{"formula": "LaMoBO6", "sg": "P21", "xc": "r²SCAN", "energy separation between the two highest valence bands [eV]": 0.00}